DFT results

When Cu4MnSb2 (space group R-3m) is calculated with r²SCAN+rVV10, the total magnetization per formula unit is 4.26 μB. When HgRbCs2H4F (space group I4/mcm) is calculated with r²SCAN+rVV10, the total magnetization per formula unit is 0.00 μB. We ran GGA-PBEsol on Ti2TcH2 (space group I4/mmm) and found that its total magnetization per formula unit is 0.00 μB. When GaRuCr (space group P3m1) is calculated with r²SCAN+SOC (remark: another spin order may be lower), the total magnetization per formula unit is 2.88 μB. We ran r²SCAN+rVV10 on InNaSi2O6 clinopyroxene and found that its total magnetization per formula unit is 0.00 μB. When YIr2O6 (space group P-31m) is calculated with r²SCAN+rVV10 (remark: other calculations of this phase find no net moment), the total magnetization per formula unit is 3.00 μB. When MnGe13Si17P (space group Pm) is calculated with r²SCAN, the total magnetization per formula unit is 0.00 μB. When Ga7Co2Mg3 (space group C2/c) is calculated with r²SCAN, the total magnetization per formula unit is 0.00 μB. When Fe6MnSi (space group Cmmm) is calculated with r²SCAN, the total magnetization per formula unit is 9.90 μB. When HfMo2O8 (space group C2/c) is calculated with r²SCAN+rVV10, the total magnetization per formula unit is 0.00 μB. We ran GGA-PBEsol on BaPb3-type yttrium trialuminide and found that its total magnetization per formula unit is 0.00 μB. When MnNbTa (space group Imma) is calculated with GGA-PBEsol (remark: another spin order may be lower), the total magnetization per formula unit is 0.64 μB. We ran r²SCAN on Fe3Mn2 (space group C2/m) (remark: another spin order may be lower) and found that its total magnetization per formula unit is 9.00 μB. When CuIrY (space group Imma) is calculated with r²SCAN+rVV10, the total magnetization per formula unit is 0.00 μB. We ran HSE on aluminium antimonate (space group I41md) and found that its total magnetization per formula unit is 0.00 μB. We ran r²SCAN on Al2CuRh (space group Fm-3m) and found that its total magnetization per formula unit is 0.00 μB.